Simulation summary

Formula; Symmetry; System; Method; Effective mass of electrons [m₀]
monoclinic RbKIn₂Br₄; P2/m; -; r²SCAN+rVV10; 0.46
cubic Na₂MnH₆; Fm3̄m; -; LDA (VWN); 1.52
HgI; I4/mmm; at 1 GPa; r²SCAN+D3(BJ); 0.19
Cs2Pb2I3Cl2Br; Amm2; -; BEEF-vdW; 0.23